DFT results

CaCu4Al6 (P-6m2) / r²SCAN / distance to the convex hull 21 meV/atom / cohesive energy of the solid 3.86 eV per atom / density of states at the Fermi energy 0.27 per eV per atom / γ_band 6.9 mJ/(mol K²) / calculated density 4.44 g/cm³
SrGaSi (P6_3/mmc) / r²SCAN / distance to the convex hull 0.0 meV/atom / cohesive energy of the solid 3.65 eV per atom / density of states at the Fermi energy 0.34 per eV per atom / γ_band 2.40 mJ/(mol K²) / calculated density 4.30 g/cm³
FeRh4Al5 (P4/mmm) / r²SCAN / distance to the convex hull 10 meV/atom / cohesive energy of the solid 5.41 eV per atom / density of states at the Fermi energy 0.23 per eV per atom / γ_band 5.5 mJ/(mol K²) / calculated density 7.79 g/cm³
Sr4GaSn (C2/c) / r²SCAN / distance to the convex hull 67 meV/atom / cohesive energy of the solid 2.69 eV per atom / density of states at the Fermi energy 0.33 per eV per atom / γ_band 4.68 mJ/(mol K²) / calculated density 3.68 g/cm³ / formation energy with SOC -0.482 eV per atom